amorphous hafnium scandium oxynitride (Hf0.91Sc0.09O1.212N0.495) was studied in r2SCAN+rVV10 (remark: a learned potential made the glass), where its Cahill-Pohl minimum thermal conductivity at 300 K equals 0.93 W/(m·K), its high-T Cahill-Watson-Pohl minimum thermal conductivity equals 1.0 W/(m·K), its longitudinal acoustic (LA) sound velocity v_LA equals 4.94 km/s and its shear sound velocity equals 2.60 km/s. Within r2SCAN+rVV10, amorphous Hf0.65Ta0.25Zr0.1O2.12 (remark: a learned potential made the glass) is found to have a Cahill-Pohl minimum thermal conductivity at 300 K of 0.89 W/(m·K), a high-T Cahill-Watson-Pohl minimum thermal conductivity of 0.98 W/(m·K), a longitudinal acoustic (LA) sound velocity v_LA of 4.60 km/s and a shear sound velocity of 2.39 km/s. Within r2SCAN+rVV10, amorphous B0.7Si0.16Al0.14O1.58 (remark: a learned potential made the glass; the cells have voids) is found to have a Cahill-Pohl minimum thermal conductivity at 300 K of 0.90 W/(m·K), a high-T Cahill-Watson-Pohl minimum thermal conductivity of 0.99 W/(m·K), a longitudinal acoustic (LA) sound velocity v_LA of 4.51 km/s and a shear sound velocity of 2.66 km/s. Within r2SCAN+rVV10, amorphous SiBNH (atomic ratio Si:B:N:H = 10:52:21:17, 1.729 g/cc) (remark: a learned potential made the glass) is found to have a Cahill-Pohl minimum thermal conductivity at 300 K of 1.5 W/(m·K), a high-T Cahill-Watson-Pohl minimum thermal conductivity of 2.0 W/(m·K), a longitudinal acoustic (LA) sound velocity v_LA of 8.19 km/s and a shear sound velocity of 4.88 km/s. Within r2SCAN+rVV10, amorphous Se0.6Sb0.34Ge0.06 (remark: a learned potential made the glass; its conductivities tend to be high) is found to have a Cahill-Pohl minimum thermal conductivity at 300 K of 0.26 W/(m·K), a high-T Cahill-Watson-Pohl minimum thermal conductivity of 0.27 W/(m·K), a longitudinal acoustic (LA) sound velocity v_LA of 2.25 km/s and a shear sound velocity of 1.22 km/s. amorphous As0.3S0.26Ge0.24Se0.2 was studied in r2SCAN+rVV10 (remark: a learned potential made the glass; its conductivities tend to be high), where its Cahill-Pohl minimum thermal conductivity at 300 K equals 0.34 W/(m·K), its high-T Cahill-Watson-Pohl minimum thermal conductivity equals 0.35 W/(m·K), its longitudinal acoustic (LA) sound velocity v_LA equals 2.66 km/s and its shear sound velocity equals 1.49 km/s. amorphous Ge47Ga19Se34 was studied in r2SCAN+rVV10 (remark: a learned potential made the glass; its conductivities tend to be high), where its Cahill-Pohl minimum thermal conductivity at 300 K equals 0.49 W/(m·K), its high-T Cahill-Watson-Pohl minimum thermal conductivity equals 0.52 W/(m·K), its longitudinal acoustic (LA) sound velocity v_LA equals 3.66 km/s and its shear sound velocity equals 2.10 km/s. Within r2SCAN+rVV10, amorphous SiBH (atomic ratio Si:B:H = 77:18:5, 2.435 g/cc) (remark: a learned potential made the glass) is found to have a Cahill-Pohl minimum thermal conductivity at 300 K of 1.2 W/(m·K), a high-T Cahill-Watson-Pohl minimum thermal conductivity of 1.5 W/(m·K), a longitudinal acoustic (LA) sound velocity v_LA of 8.12 km/s and a shear sound velocity of 4.59 km/s. Within r2SCAN+rVV10, amorphous silicon aluminum oxynitride (Si0.7Al0.3O1.084N0.51) (remark: a learned potential made the glass) is found to have a Cahill-Pohl minimum thermal conductivity at 300 K of 1.4 W/(m·K), a high-T Cahill-Watson-Pohl minimum thermal conductivity of 1.8 W/(m·K), a longitudinal acoustic (LA) sound velocity v_LA of 7.90 km/s and a shear sound velocity of 4.52 km/s. Within r2SCAN+rVV10, amorphous indium tin oxide (Sn/(In+Sn) = 0.33) (remark: a learned potential made the glass) is found to have a Cahill-Pohl minimum thermal conductivity at 300 K of 0.91 W/(m·K), a high-T Cahill-Watson-Pohl minimum thermal conductivity of 1.0 W/(m·K), a longitudinal acoustic (LA) sound velocity v_LA of 5.11 km/s and a shear sound velocity of 2.54 km/s. amorphous Si0.62P0.2Zn0.18O1.92 was studied in r2SCAN+rVV10 (remark: a learned potential made the glass), where its Cahill-Pohl minimum thermal conductivity at 300 K equals 0.94 W/(m·K), its high-T Cahill-Watson-Pohl minimum thermal conductivity equals 1.1 W/(m·K), its longitudinal acoustic (LA) sound velocity v_LA equals 5.08 km/s and its shear sound velocity equals 2.99 km/s. Within r2SCAN+rVV10, amorphous S0.59Ge0.21As0.2 (remark: a learned potential made the glass; its conductivities tend to be high) is found to have a Cahill-Pohl minimum thermal conductivity at 300 K of 0.33 W/(m·K), a high-T Cahill-Watson-Pohl minimum thermal conductivity of 0.34 W/(m·K), a longitudinal acoustic (LA) sound velocity v_LA of 2.61 km/s and a shear sound velocity of 1.42 km/s. amorphous Ga0.59Sn0.41O1.71 was studied in r2SCAN+rVV10 (remark: a learned potential made the glass), where its Cahill-Pohl minimum thermal conductivity at 300 K equals 1.0 W/(m·K), its high-T Cahill-Watson-Pohl minimum thermal conductivity equals 1.2 W/(m·K), its longitudinal acoustic (LA) sound velocity v_LA equals 5.53 km/s and its shear sound velocity equals 2.85 km/s. Within r2SCAN+rVV10, amorphous Zr69Si26Hf5 oxide (remark: a learned potential made the glass) is found to have a Cahill-Pohl minimum thermal conductivity at 300 K of 1.0 W/(m·K), a high-T Cahill-Watson-Pohl minimum thermal conductivity of 1.2 W/(m·K), a longitudinal acoustic (LA) sound velocity v_LA of 5.63 km/s and a shear sound velocity of 3.06 km/s. Within r2SCAN+rVV10, amorphous Ta0.38Si0.3Zr0.22Y0.1O2.14 (remark: a learned potential made the glass) is found to have a Cahill-Pohl minimum thermal conductivity at 300 K of 0.82 W/(m·K), a high-T Cahill-Watson-Pohl minimum thermal conductivity of 0.89 W/(m·K), a longitudinal acoustic (LA) sound velocity v_LA of 4.40 km/s and a shear sound velocity of 2.40 km/s. amorphous In0.46Sn0.31Si0.17Ge0.06O1.77 was studied in r2SCAN+rVV10 (remark: a learned potential made the glass), where its Cahill-Pohl minimum thermal conductivity at 300 K equals 0.91 W/(m·K), its high-T Cahill-Watson-Pohl minimum thermal conductivity equals 1.0 W/(m·K), its longitudinal acoustic (LA) sound velocity v_LA equals 5.01 km/s and its shear sound velocity equals 2.53 km/s.